{"compound": "TiSe", "space_group": "Pnma", "method": "DFT (r2SCAN)", "percent change of axes for 1 percent of volume (a)": 0.25, "percent change of axes for 1 percent of volume (b)": 0.38, "percent change of axes for 1 percent of volume (c)": 0.37}
{"compound": "Ca2MnS3", "space_group": "Pnma", "method": "DFT (r2SCAN)", "electrons per atom (filled shells, Mn 3d)": 5.4, "band centre from the valence band top (filled shells, Mn 3d) [eV]": -2.36, "electrons per atom (filled shells, S 3p)": 5.3, "band centre from the valence band top (filled shells, S 3p) [eV]": -2.42}
{"compound": "Be2GeSiAs4", "space_group": "I-4", "system": "P at the Si position, defect formation energy minimized over growth conditions", "method": "r²SCAN with HSE06 band edges", "formation energy with Fermi level in mid gap [eV]": 0.95}
{"compound": "face-centered cubic Pt (111)/quartz-type AlAsO4 (0001) interface", "method": "r²SCAN+rVV10", "remark": "this method failed a lab check: work of separation", "work of separation [J/m²]": 0.84}
{"compound": "W2MoCo2Ni7", "space_group": "C2/m", "system": "(010) biaxial strain, ε∥ = -4.5%, ε⊥ = 0", "method": "CHGNet 0.3.0 (machine-learned potential)", "energy relative to the unstrained cell [meV/atom]": 87.90, "mean in-plane stress, positive in tension [GPa]": -29.97}
{"compound": "Cu3Ru3Ir2", "space_group": "P-3m1", "system": "(2,2) superlattice", "method": "DFT (PBEsol)", "density of states within about 0.4 eV of the Fermi level [states/eV per atom]": 0.828}
{"compound": "CdPb4Se2Te3", "space_group": "C2/m", "system": "P = 1.5 GPa", "method": "PET-OMat-S (machine-learned potential)", "volume [Å³/atom]": 31}
{"compound": "MgPdBi", "space_group": "F-43m", "method": "PBEsol+SOC", "phonon-limited resistivity at 300 K [μΩ cm]": 13}
{"compound": "Ti6GaC4", "space_group": "Cmcm", "method": "DFT (r2SCAN)", "resistivity times mean free path along worst axis [×10⁻¹⁶ Ω m²]": 25.1}
{"compound": "Ni2PtP", "space_group": "Cmcm", "method": "DFT (r2SCAN)", "permittivity at 633 nm (ε1)": -2.5, "permittivity at 633 nm (ε2)": 20}
{"compound": "C16H15NO3S2", "space_group": "P-1", "method": "r²SCAN+rVV10", "distance to the next valence band [eV]": 0.03}
{"compound": "Mg3HfZr2N6", "space_group": "C2/m", "method": "DFT (r2SCAN)", "gap slope with pressure [meV/GPa]": -8.3, "calculated gap slope with log volume [eV]": 1.58, "calculated least direct gap slope with log volume [eV]": 1.97, "hydrostatic bulk modulus [GPa]": 191}
{"compound": "Lu3ScS6", "space_group": "R3", "system": "Ca on Lu's site", "method": "r²SCAN, against HSE06's band edges", "defect's donor level, below the conduction-band bottom [eV]": 2.83, "defect's acceptor level, above the valence-band top [eV]": 0.37, "defect's deepest level, from the nearer band edge [eV]": 0.37}
{"compound": "La10Si8O3", "space_group": "P6/mmm", "system": "dilute Co impurity", "method": "DFT (r2SCAN)", "remark": "it replaces Si", "heat of solution at saturation [eV]": 0.73, "change of volume [Å³ per solute atom]": -3.9, "solute moment [μB]": 0.8}
{"compound": "Sr2CaBi2", "space_group": "Ibam", "method": "r²SCAN shifted to the HSE06 gap+SOC", "calculated onset above band gap [eV]": 0.36, "onset of direct absorption at 10 per μm [eV]": 1.57, "direct absorption at 589 nm [per μm]": 30, "efficiency of an ideal solar cell 0.5 μm thick by direct absorption [%]": 15.6}
{"compound": "Fm-3m Cu(110) on Cmcm NaAlF4(010)", "method": "r²SCAN+rVV10 with HSE06 band edges", "remark": "this method failed a lab check: a barrier's change between two metals on one substrate", "electron barrier [eV]": 2.44, "hole barrier [eV]": 6.85}
{"compound": "AgTeO", "space_group": "P1", "method": "r²SCAN-L", "volume [Å³/atom]": 21}
{"compound": "ZrV2Se4", "space_group": "Cm", "system": "for T = 300 K", "method": "DFT (r2SCAN)", "lattice thermal conductivity [W/(m K)]": 5.4, "isotopically pure lattice thermal conductivity [W/(m K)]": 5.5, "lattice thermal conductivity in 100 nm grains [W/(m K)]": 3.5, "lattice thermal diffusivity [mm²/s]": 2.9, "isochoric heat capacity [MJ/(m³ K)]": 1.85, "heat capacity weighted anharmonic linewidth percent of frequency": 0.91}
{"compound": "PdAu6In(114) slab", "space_group": "I4/mmm", "method": "DFT (r2SCAN)", "work function [eV]": 5.0}
{"compound": "Sb2Te2Se", "space_group": "R3m", "method": "r²SCAN+SOC", "remark": "The undoped crystal's own electrons and holes change the coefficient by 10 μV/K or more up to 10¹⁸ per cm³ at 300 K, up to 10¹⁹ at 600 K and up to 10²⁰ at 900 K, and the second set's often at heavier doping and lower temperature too. Those values hang on the gap, and on giving electrons and holes the same relaxation time. r2SCAN usually makes a gap too narrow. HSE06 gives these bands a gap of 0.28 eV", "undoped Seebeck coefficient (900 K) [μV/K]": 10}
{"compound": "KNp3O9", "space_group": "P1", "method": "r²SCAN+U", "energy above hull [meV/atom]": 55, "density [g/cm³]": 6.38}
{"compound": "Pm2NpN4", "space_group": "Pbam", "method": "hybrid DFT (HSE06)", "remark": "4f levels left out", "calculated band gap [eV]": 2.2}
{"compound": "F-43m BP(110) on F-43m TaRuSb(110), fit 2", "method": "r²SCAN+rVV10", "work of separation [J/m²]": 2.39, "shortest distance across [Å]": 2.30, "interface dipole [eV]": 1.29}
{"compound": "CoRhSe4", "space_group": "P2/m", "method": "r²SCAN+rVV10", "unscreened plasma energy of free electrons [eV]": 4.16, "least unscreened plasma energy over polarisations [eV]": 3.26, "lowest plasmon [eV]": 21.51, "sunlight absorbed by an opaque piece [%]": 45, "daylight through a 10 nm film [%]": 26, "width of hyperbolic range [eV]": 0.00}
{"compound": "Cu2RuO5", "space_group": "C2/m", "method": "r²SCAN+U", "net magnetic moment [μB/atom]": 0.0}
{"compound": "ZnRh2Se4", "space_group": "Fd-3m", "method": "DFT (r2SCAN)", "shear modulus [GPa]": 39.3, "Young's modulus [GPa]": 104, "Poisson ratio": 0.32, "density [g/cm³]": 6.83, "hydrostatic bulk modulus [GPa]": 95.1, "universal anisotropy index": 0.10}
{"compound": "Y2O2(SO4)", "space_group": "C2/c", "system": "(20-1) surface, ending in 2 O over O, from the bulk band edges", "method": "hybrid DFT (HSE06)", "surface ionization energy [eV]": 7.8}
{"compound": "Tl2SiS3", "space_group": "P-1", "method": "the study of doping limits (r²SCAN+rVV10, against HSE06's band edges)", "p-type doping limit above the valence-band top [eV]": -0.05}
{"compound": "ZrTiTa4Mo6", "space_group": "C2/m", "method": "EAM (force field)", "remark": "without LO-TO splitting", "highest zone-center phonon frequency [cm-1]": 271}
{"compound": "Sc5Se5S2", "space_group": "C2/m", "method": "DFT (r2SCAN)", "formation energy [eV/atom]": -2.0}
{"compound": "Rh2Pt5", "space_group": "C2/m", "system": "(31-1) surface", "method": "DFT (r2SCAN)", "work function [eV]": 5.5}
{"compound": "HfAl4C4", "space_group": "P-3m1", "method": "DFT (r2SCAN)", "mean linear thermal expansion at 300 K [ppm/K]": 5.8, "mean linear thermal expansion from 300 to 1000 K [ppm/K]": 7.5, "fully quasi harmonic thermal expansion at 300 K [ppm/K]": 6.0, "mean Gruneisen parameter at 300 K": 1.32, "thermal pressure at 300 K [MPa/K]": 3.2, "zero point swelling [% of volume]": 0.80}